First-principles data

With DFT (r2SCAN), we obtain for La2TaIr4Ge3 [P-4m2] a stiffness matrix element C<sub>11</sub> of 225 GPa, a stiffness matrix element C<sub>12</sub> of 134 GPa, a stiffness matrix element C<sub>13</sub> of 135 GPa, a stiffness matrix element C<sub>33</sub> of 226 GPa, a stiffness matrix element C<sub>44</sub> of 60.0 GPa and a stiffness matrix element C<sub>66</sub> of 67.8 GPa. Calculations on C<sub>8</sub>H<sub>7</sub>N<sub>3</sub>O<sub>4</sub> [P-1] with r²SCAN+rVV10 yield a stiffness matrix element C<sub>11</sub> of 24.7 GPa, a stiffness matrix element C<sub>12</sub> of 18.1 GPa, a stiffness matrix element C<sub>13</sub> of 19.8 GPa, a stiffness matrix element C<sub>22</sub> of 27.1 GPa, a stiffness matrix element C<sub>23</sub> of 17.2 GPa and a stiffness matrix element C<sub>33</sub> of 47.8 GPa. With r²SCAN+U, we obtain for BaMnAlF7 [C2/c] a stiffness matrix element C<sub>11</sub> of 103 GPa, a stiffness matrix element C<sub>12</sub> of 61.5 GPa, a stiffness matrix element C<sub>13</sub> of 46.1 GPa, a stiffness matrix element C<sub>22</sub> of 122 GPa, a stiffness matrix element C<sub>23</sub> of 46.8 GPa and a stiffness matrix element C<sub>33</sub> of 138 GPa. Calculations on the Ti-Co-Ga compound Ti<sub>2</sub>Co<sub>3</sub>Ga [P-3m1] with DFT (r2SCAN) yield a stiffness matrix element C<sub>11</sub> of 326 GPa, a stiffness matrix element C<sub>12</sub> of 110 GPa, a stiffness matrix element C<sub>13</sub> of 101 GPa, a stiffness matrix element C<sub>33</sub> of 331 GPa, a stiffness matrix element C<sub>44</sub> of 91.9 GPa and a stiffness matrix element C<sub>14</sub> of 16.4 GPa. Calculations on the Sr-Mg-Zn compound SrMg<sub>5</sub>Zn<sub>2</sub> [Immm] with DFT (r2SCAN) yield a stiffness matrix element C<sub>11</sub> of 45.5 GPa, a stiffness matrix element C<sub>12</sub> of 28.5 GPa, a stiffness matrix element C<sub>13</sub> of 32.7 GPa, a stiffness matrix element C<sub>22</sub> of 81.3 GPa, a stiffness matrix element C<sub>23</sub> of 14.7 GPa and a stiffness matrix element C<sub>33</sub> of 69.5 GPa. With DFT (r2SCAN), we obtain for SrCa<sub>4</sub>S<sub>5</sub> (strontium calcium sulfide) [C2/m] a stiffness matrix element C<sub>11</sub> of 106 GPa, a stiffness matrix element C<sub>12</sub> of 39.5 GPa, a stiffness matrix element C<sub>13</sub> of 32.2 GPa, a stiffness matrix element C<sub>22</sub> of 111 GPa, a stiffness matrix element C<sub>23</sub> of 26.8 GPa and a stiffness matrix element C<sub>33</sub> of 118 GPa. Calculations on C<sub>14</sub>H<sub>12</sub>CdN<sub>8</sub>S<sub>2</sub> [P-1] with r²SCAN+rVV10 yield a stiffness matrix element C<sub>24</sub> of 5.9 GPa, a stiffness matrix element C<sub>25</sub> of 0.9 GPa, a stiffness matrix element C<sub>26</sub> of -3.8 GPa, a stiffness matrix element C<sub>34</sub> of 3.2 GPa, a stiffness matrix element C<sub>35</sub> of 4.8 GPa and a stiffness matrix element C<sub>36</sub> of 1.0 GPa. Calculations on the Pd-Ag-Au compound PdAg<sub>6</sub>Au [P-6m2] with DFT (r2SCAN) yield a stiffness matrix element C<sub>11</sub> of 171 GPa, a stiffness matrix element C<sub>12</sub> of 102 GPa, a stiffness matrix element C<sub>13</sub> of 81.7 GPa, a stiffness matrix element C<sub>33</sub> of 188 GPa and a stiffness matrix element C<sub>44</sub> of 27.4 GPa. Calculations on Fe<sub>5</sub>Co<sub>6</sub>Ge (iron cobalt germanide) [Immm] with DFT (r2SCAN) yield a stiffness matrix element C<sub>44</sub> of 146 GPa, a stiffness matrix element C<sub>55</sub> of 78.4 GPa and a stiffness matrix element C<sub>66</sub> of 144 GPa. With DFT (r2SCAN), we obtain for the Ba-Sn-Bi compound Ba<sub>8</sub>Sn<sub>2</sub>Bi [C2/m] a stiffness matrix element C<sub>44</sub> of 13.5 GPa, a stiffness matrix element C<sub>55</sub> of 7.7 GPa, a stiffness matrix element C<sub>66</sub> of 13.4 GPa, a stiffness matrix element C<sub>15</sub> of -0.8 GPa, a stiffness matrix element C<sub>25</sub> of -1.2 GPa and a stiffness matrix element C<sub>35</sub> of -1.8 GPa. Calculations on SrMn2(P2O7)2 [P-1] with r²SCAN+U yield a stiffness matrix element C<sub>24</sub> of 5.6 GPa, a stiffness matrix element C<sub>25</sub> of -14.8 GPa, a stiffness matrix element C<sub>26</sub> of 1.0 GPa, a stiffness matrix element C<sub>34</sub> of -15.9 GPa, a stiffness matrix element C<sub>35</sub> of -8.8 GPa and a stiffness matrix element C<sub>36</sub> of 15.7 GPa. Calculations on the Sr-Zn-In compound SrZnIn [C2/m] with DFT (r2SCAN) yield a stiffness matrix element C<sub>44</sub> of 31.8 GPa, a stiffness matrix element C<sub>55</sub> of 21.9 GPa, a stiffness matrix element C<sub>66</sub> of 30.4 GPa, a stiffness matrix element C<sub>15</sub> of 0.7 GPa, a stiffness matrix element C<sub>25</sub> of 8.6 GPa and a stiffness matrix element C<sub>35</sub> of -5.0 GPa. With DFT (r2SCAN), we obtain for Fe<sub>2</sub>Sc<sub>2</sub>CP<sub>2</sub> [C2/m] a stiffness matrix element C<sub>44</sub> of 117 GPa, a stiffness matrix element C<sub>55</sub> of 54.3 GPa, a stiffness matrix element C<sub>66</sub> of 75.8 GPa, a stiffness matrix element C<sub>15</sub> of -27.7 GPa, a stiffness matrix element C<sub>25</sub> of 7.3 GPa and a stiffness matrix element C<sub>35</sub> of -49.5 GPa. With DFT (r2SCAN), we obtain for Sr<sub>3</sub>(BO<sub>3</sub>)<sub>2</sub> (strontium orthoborate) [Pnnm] a stiffness matrix element C<sub>44</sub> of 17.6 GPa, a stiffness matrix element C<sub>55</sub> of 43.2 GPa and a stiffness matrix element C<sub>66</sub> of 43.2 GPa. Calculations on MnTiVSe2S2 [Cm] with DFT (r2SCAN) yield a stiffness matrix element C<sub>11</sub> of 109 GPa, a stiffness matrix element C<sub>12</sub> of 39.1 GPa, a stiffness matrix element C<sub>13</sub> of 32.5 GPa, a stiffness matrix element C<sub>22</sub> of 130 GPa, a stiffness matrix element C<sub>23</sub> of 34.5 GPa and a stiffness matrix element C<sub>33</sub> of 118 GPa. Calculations on La<sub>2</sub>O<sub>2</sub>(SO<sub>4</sub>) (lanthanum oxysulphate) [C2/c] with DFT (r2SCAN) yield a stiffness matrix element C<sub>44</sub> of 61.9 GPa, a stiffness matrix element C<sub>55</sub> of 41.8 GPa, a stiffness matrix element C<sub>66</sub> of 31.5 GPa, a stiffness matrix element C<sub>15</sub> of -6.8 GPa, a stiffness matrix element C<sub>25</sub> of 7.7 GPa and a stiffness matrix element C<sub>35</sub> of 4.4 GPa. With r²SCAN+U, we obtain for ZnMo<sub>2</sub>O<sub>4</sub> (zinc molybdenum oxide) [P1] a stiffness matrix element C<sub>11</sub> of 205 GPa, a stiffness matrix element C<sub>12</sub> of 123 GPa, a stiffness matrix element C<sub>13</sub> of 132 GPa, a stiffness matrix element C<sub>22</sub> of 221 GPa, a stiffness matrix element C<sub>23</sub> of 140 GPa and a stiffness matrix element C<sub>33</sub> of 229 GPa. With r²SCAN+U, we obtain for LaCrP<sub>2</sub>O<sub>8</sub> [P-3] a stiffness matrix element C<sub>11</sub> of 128 GPa, a stiffness matrix element C<sub>12</sub> of 6.6 GPa, a stiffness matrix element C<sub>13</sub> of 60.6 GPa, a stiffness matrix element C<sub>33</sub> of 191 GPa, a stiffness matrix element C<sub>44</sub> of 78.9 GPa and a stiffness matrix element C<sub>14</sub> of 19.8 GPa. Calculations on K<sub>2</sub>Ag<sub>4</sub>Se<sub>3</sub> (potassium silver selenide) [C2/m] with DFT (r2SCAN) yield a stiffness matrix element C<sub>11</sub> of 43.8 GPa, a stiffness matrix element C<sub>12</sub> of 24.7 GPa, a stiffness matrix element C<sub>13</sub> of 22.0 GPa, a stiffness matrix element C<sub>22</sub> of 67.1 GPa, a stiffness matrix element C<sub>23</sub> of 21.1 GPa and a stiffness matrix element C<sub>33</sub> of 52.2 GPa. Calculations on HfAsO<sub>4</sub>F [C2/m] with DFT (r2SCAN) yield a stiffness matrix element C<sub>46</sub> of -2.8 GPa. Calculations on V2Pt9Ga [P4/mmm] with DFT (r2SCAN) yield a stiffness matrix element C<sub>11</sub> of 354 GPa, a stiffness matrix element C<sub>12</sub> of 200 GPa, a stiffness matrix element C<sub>13</sub> of 196 GPa, a stiffness matrix element C<sub>33</sub> of 347 GPa, a stiffness matrix element C<sub>44</sub> of 106 GPa and a stiffness matrix element C<sub>66</sub> of 123 GPa. With r²SCAN+rVV10, we obtain for C<sub>10</sub>H<sub>16</sub>N<sub>2</sub>O<sub>4</sub> [P2<sub>1</sub>] a stiffness matrix element C<sub>46</sub> of -2.2 GPa. Calculations on the Zr-Sn compound Zr<sub>3</sub>Sn [Pm-3m] with DFT (r2SCAN) yield a stiffness matrix element C<sub>11</sub> of 127 GPa, a stiffness matrix element C<sub>12</sub> of 94.3 GPa and a stiffness matrix element C<sub>44</sub> of 75.2 GPa. Calculations on Rh<sub>2</sub>LaSbAs [P4/nmm] with DFT (r2SCAN) yield a stiffness matrix element C<sub>11</sub> of 199 GPa, a stiffness matrix element C<sub>12</sub> of 78.6 GPa, a stiffness matrix element C<sub>13</sub> of 104 GPa, a stiffness matrix element C<sub>33</sub> of 198 GPa, a stiffness matrix element C<sub>44</sub> of 53.2 GPa and a stiffness matrix element C<sub>66</sub> of 34.2 GPa.